{"formula": "CeCuGe", "sg": "P63/mmc", "case": "neutral Ce vacancy, 24-atom cell, from the pure elements", "xc": "PBEsol", "E_form [eV]": 3.38}